Computed values

rhombohedral ZnTi(BO3)2 (space group R-3) was studied in r2SCAN+rVV10, where its cell volume (hexagonal axes) equals 270.9 Å³ and its number of formula units Z equals 3.

Al4As3P (space group P-43m) was studied in PBE+D3(BJ), where its volume of the conventional unit cell equals 177.7 Å³ and its number of formula units Z equals 1.

PtNiSi (space group F-43m) was studied in GGA-PBEsol, where its cell volume V equals 170.6 Å³ and its number of atoms in the cell equals 12.

hexagonal Laves phase ZrAl2 was studied in r²SCAN, where its unit cell volume (Z = 4) equals 210.6 Å³.

γ-TiAl (space group P4/mmm) was studied in r²SCAN, where its unit cell volume (2 atoms) equals 32.11 Å³.

tetragonal CoPd4Ni4 (space group I4/mmm) was studied in GGA-PBEsol, where its cell volume equals 223.9 Å³ and its number of formula units Z equals 2.

Within r²SCAN, orthorhombic Ta3Ir2NiZnAl2 (space group Amm2) is found to have a volume of the conventional unit cell (Z = 2) of 270.5 Å³ and a volume per atom of 15.03 Å³.

Within r²SCAN, orthorhombic NaGaTe2 (space group Pmc21) is found to have a unit cell volume (Z = 2) of 277.4 Å³.